Calculated properties

1. Si5Ge (I-4m2, No. 119): PET-MAD-S 1.6 (machine-learned potential) cell volume (12 atoms) 246.7 Å³
2. MgTe2 (Pnnm): PBE volume of the conventional unit cell (6 atoms) 185.8 Å³
3. TlBiCdTe3 (Cmcm, No. 63): r2SCAN+rVV10 unit cell volume 791.3 Å³, number of formula units Z 4
4. FeRhIr4 (Cmmm, No. 65): r2SCAN unit cell volume 166.2 Å³, number of formula units Z 2
5. NiSi2 (P4/mmm, No. 123): WC cell volume V 39.16 Å³, number of formula units Z 1
6. HfFeRhIn (F-43m, No. 216): AM05 cell volume (16 atoms) 248.8 Å³
7. Sc3O4 (C2/c, No. 15): r2SCAN unit cell volume (56 atoms) 701.7 Å³
8. HgZn7Hf8F48 (R-3, No. 148): PBE0 cell volume (hexagonal axes) 3116 Å³, number of formula units Z 3
9. Mg2Zn3SSe4 (R3m, No. 160): PBEsol unit cell volume (hexagonal axes) 694.9 Å³, number of atoms in the cell 30
10. PdPtGe (F-43m): SCAN cell volume 192.7 Å³, number of formula units Z 4, volume per atom 16.06 Å³
11. TaTiSi2As2 (P4mm, No. 99): HSE06 cell volume 93.94 Å³, number of atoms in the cell 6, volume per atom 15.66 Å³
12. Sc6Mg2N (Fm-3m): r2SCAN volume of the conventional unit cell 762.5 Å³, number of formula units Z 4
13. CsRbGa3 (I4/mmm, No. 139): r2SCAN conventional cell volume 615.0 Å³, number of atoms in the cell 20
14. CaInAlCl6 (P312): HSE06 unit-cell volume 270.5 Å³, number of atoms in the cell 9
15. HfMn6Sn6 (P6/mmm, No. 191): r2SCAN cell volume 242.8 Å³, number of atoms in the cell 13, volume per atom 18.68 Å³
16. Ba2CdIn (Fm-3m, No. 225): PBEsol unit cell volume 576.4 Å³, number of atoms in the cell 16, volume per atom 36.03 Å³